CdHgSTe [P3m1] by r2SCAN -> volume of the unit cell 243.3 Å³, number of atoms in the cell 8